First-principles data

According to r2SCAN+U, RaLaCuO2(BO3) [P4bm] has a ⟨V_Bader⟩(Ra) of 25.0 Å3, a ⟨V_Bader⟩(La) of 17.4 Å3, a ⟨V_Bader⟩(Cu) of 10.3 Å3, a ⟨V_Bader⟩(B) of 1.5 Å3 and a ⟨V_Bader⟩(O) of 13.3 Å3.
At the DFT (r2SCAN) level, Tb3Cu4Sn4 [Immm] shows a bulk resistivity times mean free path along the axis where the product is largest of 51.5 ×10⁻¹⁶ Ω m².
According to DFT (r2SCAN), SrTiSiO5 [C2/c] has a dimensionless Fröhlich hole–phonon coupling constant of 5.05, a hole-polaron binding energy Eb of 400 meV and a mean energy of the longitudinal polar phonons of 73 meV.
At the hybrid DFT (HSE06) level, CsLiCuP [R3m] shows a theoretical E_gap of 0.22 eV.
According to DFT-LDA, Ag2CuZn [C2/m] has a lowest optical phonon frequency at Γ (imaginary shown as negative) of 93.87 cm-1.
According to DFT (r2SCAN), a neutral Al-on-In antisite (Al_In) (site 1 of 2) in In2GaAlAs4 [R3m] (supercell of 32 atoms) has an average displacement of first-nearest-neighbor atoms away from the defect site of -0.129 Å and a displacement d_max of the most displaced host atom of 0.141 Å.
According to MACE-MPA-0 (machine-learned potential), Ta4Fe2NiPtSn4 [I-4] has an average volume per atom of 18.3 Å³/atom.
At the DFT (r2SCAN) level, Gd3CoNi [C2/m] shows a spectral width of the indefinite-permittivity range of 0.00 eV and a mean imaginary part of the interband dielectric function from 800 to 2500 nm of 35.
At the DFT (r2SCAN) level, Hf2TiN2 [Immm] shows an average volume per atom of 13.0 Å³/atom.
At the DFT (r2SCAN) level, Sc4CoNi2Au [R-3m] shows a zz component of the Co electric-field-gradient tensor in its principal axis system of 1.06 ×10²¹ V/m², an electric field gradient asymmetry η at the cobalt nucleus of 0.00, an unsigned quadrupole coupling constant (QCC) of Co of 10.7 MHz, a frequency of the uppermost Co NQR line of 2.30 MHz and an electric field gradient asymmetry η at the nickel nucleus of 0.00.
At the HSE06 + spin-orbit coupling level, free carriers (electrons) in Ba2Ta2O7 [C2/m] shows a thermoelectric power (TEP) at 300 K with doping of 1e+18 per cubic centimetre of -414 uV/K, a thermoelectric power (TEP) at 300 K with doping of 1e+19 per cubic centimetre of -222 uV/K and a thermoelectric power (TEP) at 300 K with doping of 1e+20 per cubic centimetre of -73 uV/K.
At the DFT (r2SCAN) level, Hg2Pt3O8 [R-3m] shows an average volume per atom of 13.4 Å³/atom.
At the DFT (r2SCAN) level, Pt3O4 [Pm-3n] shows a density of states at the Fermi level of 0.61 per eV per atom.
At the DFT (r2SCAN) level, Sc8RuCu2 [C2/m] shows an unsigned quadrupole coupling constant (QCC) of Cu of 20.3 MHz and a frequency of the uppermost Cu NQR line of 10.3 MHz.
At the DFT (r2SCAN) level, the (001) facet of BaAl4O7 [C2/c] (terminated by O over O and Al2O) shows an unoccupied surface-state position below the conduction band edge of 0.35 eV and a direction-averaged surface stress (tensile positive) of 1.2 N/m.
According to hybrid DFT (HSE06), As on S's site in Nb2S9 [P-1] (site 2i at 0.01 0.58 0.79) (remark: further charges may be stable) has a (0/-) CTL above the VBM of 0.81 eV and a (0/-) CTL below the CBM of 1.23 eV.
According to DFT (r2SCAN), the (101) surface of IrGe [Pnma] (ending in Ge over Ir2Ge) has an outward relaxation of surface Ge atoms relative to the slab center of -0.11 Å.
According to hybrid DFT (HSE06), Au at an interstitial site (Au_i) in amorphous O-Zr (33.3 at.% Zr, balance O) (avg. over sites) (remark: this method missed its lab check; a learned potential made the glass) has an unrelaxed charge transition level from E_VBM, +1 → +2 in the +1 geometry of 0.08 eV, an E_CBM − ε_vert(+1→+2) of 5.17 eV, an unrelaxed charge transition level from E_VBM, 0 → +1 in the 0 geometry of 2.29 eV, an E_CBM − ε_vert(0→+1) of 2.92 eV, an unrelaxed charge transition level from E_VBM, 0 → -1 in the 0 geometry of 4.22 eV and an E_CBM − ε_vert(0→-1) of 0.98 eV.
According to DFT (r2SCAN), TaCo2B4 [Immm] has an elastic modulus c44 of 214 GPa, an elastic modulus c55 of 205 GPa and an elastic modulus c66 of 217 GPa.
At the r2SCAN+rVV10 level, tetragonal Cu2CdSiTe4(110) with a γ-Sr2GeSe4(100) overlayer shows a W_sep of 0.56 J m-2, a shortest interatomic distance across the interface of 2.31 Å and an interface dipole of -0.79 eV.
At the r2SCAN+U shifted to the HSE06 gap level, SrFeSn(PO4)3 [R-3] shows a zero-frequency electronic refractive index of 1.68, an ε∞ of 2.82, a refractive index n (λ = 589 nm) of 1.71, an optical anisotropy Δn in the long-wavelength limit of 0.023, a birefringence at a wavelength of 589 nm of 0.023 and an Abbe number of 38.
According to an optimally tuned hybrid with spin-orbit coupling, cubic KTaO3 has a theoretical E_gap of 3.94 eV. Experimentally, it has a band gap of 3.6 eV (n-type).
According to DFT (r2SCAN), the (120) facet of ZnBe4Te5 [I-4] has a specific surface energy of 0.41 J m-2.
According to DFT (PBEsol), Sn7S2Se2Te3 [C2/m] (ε_[100] = -3%, uniaxial) has a ΔE vs. the undeformed cell of 8.142 meV per atom and a σ (uniaxial, tension positive) of -3.253 GPa.